DFT results

hexagonal CdMg₅O₆ [P-6m2, #187] | DFT (PBEsol) | unit cell volume 143.8 Å³ | number of atoms in the cell 12